Calculated properties

| Compound | Space group | Method | r²SCAN energy gap without spin-orbit interaction [eV] |
|---|---|---|---|
| TiP4O12 | C2/c | r²SCAN | 2.41 |
| BaAsSe3 | No. 14 | r²SCAN | 1.85 |
| RbLuMo2O8 | No. 164 | r²SCAN | 4.48 |
| C26H30N8O6S2 | P-1 | r²SCAN | 2.05 |
| ordered BaSe0.25S0.75 | No. 65 | r²SCAN | 2.47 |
| ordered Mg0.5Cd0.5Se | No. 7 | r²SCAN | 1.86 |
| LiPSe2 | No. 9 | r²SCAN | 1.12 |
| Rb3TlO3 | P21/c | r²SCAN | 1.95 |
| Na2Mg(H2P2O7)2·4H2O | No. 11 | r²SCAN | 6.05 |
| SrAt2 | P-3m1 | r²SCAN | 3.50 |
| C2H4N6O4 | No. 2 | r²SCAN | 2.85 |